{"compound": "AlCr7", "space_group": "No. 139", "method": "r2SCAN meta-GGA", "remark": "doubtful: the cells may be in different spin or electronic states, so their differences needn't come from the stated change", "lowest optical phonon at the zone centre (negative if imaginary) [cm⁻¹]": 202.7}
{"compound": "NiAl4", "space_group": "R-3m", "method": "EAM (force field)", "lowest optical phonon at the zone centre (negative if imaginary) [cm⁻¹]": 73.49}
{"compound": "InGaSe2", "space_group": "P3m1", "method": "rVV10", "lowest optical phonon at the zone centre (negative if imaginary) [cm⁻¹]": 19.06}
{"compound": "AgNa2Cl3", "space_group": "No. 71", "system": "biaxial ε∥ = -1%, (001) plane", "method": "PET-OMat-S+D3(BJ) (machine-learned potential)", "lowest optical phonon at the zone centre (negative if imaginary) [cm⁻¹]": 59.90}
{"compound": "CuCaF6", "space_group": "No. 148", "system": "biaxial ε∥ = -1.6%, (0001) plane", "method": "GGA-PBEsol", "lowest optical phonon at the zone centre (negative if imaginary) [cm⁻¹]": 110.0}
{"compound": "Ti2Hf2CN2", "space_group": "No. 44", "method": "GGA-PBEsol", "lowest optical phonon at the zone centre (negative if imaginary) [cm⁻¹]": 132.9, "electron-phonon coupling constant λ": 0.604, "electrons' mean free path at 300 K [nm]": 3.449}
{"compound": "ordered Sn0.25Si0.25Ge0.5", "space_group": "No. 12", "method": "DFT-LDA", "lowest optical phonon at the zone centre (negative if imaginary) [cm⁻¹]": 51.40}
{"compound": "C2H5N7O4", "space_group": "No. 14", "system": "P = 0.5 GPa", "method": "HSE06+D3(BJ)", "lowest optical phonon at the zone centre (negative if imaginary) [cm⁻¹]": 42.57}